HfPdPt2 (P4/mmm) by r2SCAN -> volume 16.0 Å3/atom
PdAuAgCu (I-4m2) by r2SCAN -> lowest zone-centre optic mode frequency (negative when imaginary) 109.4 1/cm
Li5TcN4 (Pmmn) by r2SCAN -> electron mass parallel to the b-axis 1.6 m_0, me*[100] 2.0 m_0, electron m* (∥ c) 2.1 m_0
MgAl10O16 (Cm) by r2SCAN -> ΔHf -3.22 eV per atom
MnB2 (Pmmn) by r2SCAN -> ΔHf -0.23 eV per atom [experiment: MnB2 (P6/mmm): formation enthalpy = -94.14 kJ/mol (298 K)]
SrVO3Cl (Pnma) by r2SCAN -> elastic tensor component C11 106 GPa, elastic tensor component C12 25.7 GPa, elastic tensor component C13 36.6 GPa, elastic tensor component C22 189 GPa, elastic tensor component C23 37.4 GPa, elastic tensor component C33 107 GPa
SrSc2(SeO3)4 (P-1), N on O's site, site 2i at 0.28 0.02 0.68 by r²SCAN with HSE06 band edges -> ZPL (e⁻ capture at q = 0) 3.80 eV, relaxation energy for electron capture in charge state 0 1.18 eV, avg. phonon energy (e⁻ capture at q = 0) 56 meV, classical activation energy for non-radiative electron capture by a centre of charge 0 1.45 eV, Eem (radiative e⁻ capture, initial charge 0) 2.62 eV, photoluminescence linewidth at 300 K for recombination of a conduction-band electron with the defect in charge state 0 0.68 eV
Pb2B2O5 (P1), electrons by r²SCAN + SOC -> (S²σ/τ)_max at T = 300 K 6.0 ×10¹⁰ W/(m K² s), (S²σ/τ)_max at T = 600 K 14 ×10¹⁰ W/(m K² s), (S²σ/τ)_max at T = 900 K 19 ×10¹⁰ W/(m K² s)
CsKZn2Sb2 (P-3m1) by r²SCAN+rVV10 shifted to the HSE06 gap -> theoretical absorption onset energy minus bandgap 0.04 eV, E_onset (direct absorption, α = 10/μm) 1.59 eV, ideal solar conversion efficiency of a 0.5 micron thick PV cell without phonon-assisted absorption 31.8 %
SrW2O6(001) slab (C2/m), terminated by a half-occupied layer of Sr over 3 O, from the bulk band edges by r²SCAN+U -> surface ionisation energy 2.94 eV
Y3Zn2Ga (P-3m1), +2.4% biaxial strain in the (0001) plane by SevenNet-0 (machine-learned potential) -> volume 23.5 Å3/atom
ZnRhF6 (R-3) by r²SCAN+SOC -> net spin moment 0.12 Bohr magnetons per atom